DFT results

K3Ba2AmO6 [C2/m] / r²SCAN / effective density of states in the valence band at 300 K 6.9e+20 cm⁻³ / spacing between the uppermost valence band and the next one of like spin 0.00 eV / separation of the valence-band edges of the two spin channels 0.93 eV
orthorhombic Mn5Si [Cmmm], (1 1 0) slab, outermost layer a half layer of Mn, subsurface Mn, Mn and Si / r²SCAN / work function 3.78 eV
rhombohedral In4Al2P3SbAs2 [R3] / r²SCAN / theoretical density 4.666 g/cm³ / nearest-neighbor distance averaged over all atoms 2.526 Å / unit-cell parameter a 7.231 Å / unit-cell edge length c 20.69 Å / average distance from As to its 4 nearest neighbors 2.567 Å / average distance from Sb to its 4 nearest neighbors 2.731 Å
Y3Ag4Ga2 [C2/m] / r²SCAN / spectral width of the hyperbolic regime 0.00 eV / ⟨ε2^inter⟩ (800–2500 nm) 40
hexagonal Ba3In5 [P63/mmc], Pb-on-In substitution (Pb_In) (3-fold site), substituted fraction x = 1/20 / HSE06 / density of states within about 0.4 eV of the Fermi energy 0.404 states/eV per atom
NiTiF6 [R-3] / r2SCAN+U / formation energy relative to the convex hull 0.0 meV per atom / theoretical density 3.63 g/cm³
monoclinic Sr2Mg2Bi3 [C2/m] / r2SCAN+rVV10 / C44 28.7 GPa / C55 25.3 GPa / C66 17.3 GPa / C15 -6.7 GPa / C25 3.0 GPa / C35 -3.4 GPa
gallium phosphide, Si-on-Ga substitution (Si_Ga) / r2SCAN with HSE06 band edges / (+/0) defect level above the top of the valence band 2.01 eV / (+/0) defect level below the bottom of the conduction band 0.25 eV [experiment: GaP (zincblende, F-43m): defect level below the conduction band = 82.1 meV (for Si, donor)]
Rb2Ni3NpS6 [Fmmm] / r²SCAN / formation energy relative to the convex hull 6 meV per atom / cohesive energy Ec 4.26 eV/atom / theoretical density 4.55 g/cm³ / formation energy per atom including spin-orbit coupling -1.128 eV/atom
monoclinic In2B2As3Sb [Cm], (0 1 0) slab, 7.4-Å-thick slab / r²SCAN / surface electron affinity 4.28 eV
hexagonal Ta2Fe3Si [P63/mmc] / r²SCAN / E_f -0.37 eV/atom
Ni2CuBi4 [Cmcm] / r2SCAN+rVV10 / E_f 0.00 eV/atom